First-principles data

Ca1 In2 O4 (Pnma) by DFT (r2SCAN) -> ε_s 19.4